First-principles data

- GaNiPu (P6̄2m, hexagonal): r2SCAN meta-GGA energy above the convex hull 0.0 meV/atom, cohesive energy per atom 4.08 eV atom⁻¹, DOS at the Fermi level 0.83 per eV per atom, band-structure Sommerfeld coefficient γ_band 5.85 mJ/(mol K²), calculated density 11.75 g cm⁻³, formation enthalpy with spin-orbit coupling -0.526 eV atom⁻¹